First-principles data

Compound & Space group & Theory & Remark & Result \\
\hline
CaMo6Se8 & R-3 & r²SCAN & - & unit cell volume (hexagonal axes) 951.3 Å³; number of atoms in the cell 45 \\
monoclinic ScN$_2$H$_5$F$_2$ & P2$_1$/c, #14 & r2SCAN+rVV10 & - & cell volume V 353.2 Å³; number of atoms in the cell 40; volume per atom 8.830 Å³ \\
HgZnSi2Bi4 & I-4 & HSE & - & conventional cell volume (16 atoms) 513.9 Å³ \\
tetragonal Ru$_3$Zr$_5$ & P4/mmm, #123 & CHGNet 0.3.0 (machine-learned potential) & - & unit cell volume (Z = 1) 154.5 Å³ \\
rhombohedral Ta$_2$AgCuO$_6$ & R32, #155 & GGA-PBE & - & unit cell volume (hexagonal axes, 30 atoms) 351.5 Å³ \\
CrU2N3 & Immm & GGA-PBE & - & volume of the unit cell 150.5 Å³; number of atoms in the cell 12 \\
orthorhombic BaCuPO$_4$F & P2$_1$2$_1$2$_1$, #19 & r²SCAN & - & unit cell volume (Z = 4) 416.6 Å³; volume per atom 13.02 Å³ \\
orthorhombic VCuMgO$_4$ & Cmcm, #63 & GGA-PBEsol & - & unit cell volume (28 atoms) 304.9 Å³ \\
tetragonal HfGeO$_4$ (hafnium germanate) & P$\bar{4}$m2, #115 & r²SCAN & - & unit cell volume 62.79 Å³; number of atoms in the cell 6 \\
monoclinic SnCdCs$_2$TeSe$_3$ & Cm, #8 & SevenNet-l3i5 (machine-learned potential) & - & cell volume V (16 atoms) 604.6 Å³ \\
monoclinic La$_6$As$_2$P$_3$Te & C2/m, #12 & r²SCAN & - & volume of the conventional unit cell 707.9 Å³; number of formula units Z 2 \\
monoclinic InGeBi & Cm, #8 & r²SCAN & - & cell volume V 325.6 Å³; number of atoms in the cell 12; volume per atom 27.14 Å³ \\
Pt3S4 & Fmmm & r2SCAN+rVV10 & - & unit-cell volume (28 atoms) 661.6 Å³ \\
trirutile zinc tantalate & - & r²SCAN & - & cell volume 206.4 Å³; number of formula units Z 2 \\
Y2IrSi & Amm2 & r²SCAN & - & unit cell volume 175.9 Å³; number of formula units Z 2 \\
hingganite-(Y) (YBeSiO$_5$H) & - & r²SCAN & - & volume of the unit cell (Z = 4) 355.0 Å³; volume per atom 9.860 Å³ \\
HgCdSTe & P3m1 & MACE-MPA-0 (machine-learned potential) & - & unit-cell volume 126.8 Å³; number of formula units Z 1 \\
trigonal GaPbCsCl$_6$ & P312, #149 & GGA-PBEsol & - & cell volume V 308.9 Å³; number of atoms in the cell 9 \\
tetragonal BiHg$_4$KAs$_2$ & P4mm, #99 & WC & doubtful: it relaxed to a cell whose proportions differ from the given one's by over 8% & volume of the unit cell 216.1 Å³; number of atoms in the cell 8 \\
alpha-gallium sesquioxide & - & GGA-PBEsol & - & unit-cell volume (hexagonal axes, 30 atoms) 292.1 Å³ \\
Ag8Sn & I4/mmm & GGA-PBEsol & - & cell volume V (Z = 2) 311.4 Å³ \\
hexagonal MgHgS$_2$ & P6$_3$mc, #186 & GGA-PBEsol & - & volume of the conventional unit cell (8 atoms) 192.0 Å³; volume per atom 24.00 Å³ \\
Cu3In4 & Cmmm & PET-OMAD-S (machine-learned potential) & - & conventional cell volume (14 atoms) 256.0 Å³ \\
monoclinic BiSbTe$_2$O$_7$ & C2/m, #12 & HSE & - & cell volume V (Z = 4) 764.0 Å³; volume per atom 17.36 Å³ \\
tetragonal ZrCrSbO$_6$ & P4$_2$nm, #102 & HSE & - & cell volume 205.6 Å³; number of formula units Z 2 \\
orthorhombic VTiNb$_2$Si$_4$ & Pmm2, #25 & MACE-MPA-0 (machine-learned potential) & doubtful: it relaxed to a cell whose proportions differ from the given one's by over 8% & unit cell volume (Z = 1) 119.5 Å³ \\
hexagonal MoW$_2$N$_3$ & P$\bar{6}$m2, #187 & GGA-PBE & - & unit-cell volume (Z = 1) 62.10 Å³ \\
orthorhombic IrNiSi & Pnma, #62 & GGA-PBEsol & - & unit cell volume 145.0 Å³; number of atoms in the cell 12 \\
α-Pb3V2O8 & C2 & r²SCAN & - & unit-cell volume (Z = 2) 397.8 Å³ \\
marcasite iron ditelluride & Pnnm, #58 & MACE-MPA-0 (machine-learned potential) & - & cell volume (Z = 2) 123.5 Å³ \\
orthorhombic BaLi$_2$AsP & Fmm2, #42 & r2SCAN-L & - & unit cell volume (20 atoms) 414.8 Å³ \\
Co2Ag & I4/mmm & WC & - & unit cell volume 76.31 Å³; number of formula units Z 2; volume per atom 12.72 Å³ \\